Calculated properties

When orthorhombic Al6Mn is calculated with r2SCAN meta-GGA, the mean linear CTE at 300 K is 16.1 ×10⁻⁶ K⁻¹, the full-QHA average linear expansion coefficient α at 300 K is 17.4 ×10⁻⁶ K⁻¹, the electronic contribution to the thermal expansion coefficient is 0.1 ×10⁻⁶ K⁻¹, the mean Gruneisen coefficient γ(300 K) is 1.75, the (∂P/∂T)_V at 300 K is 4.2 MPa/K and the relative volume increase due to zero-point motion is 0.93 % of volume.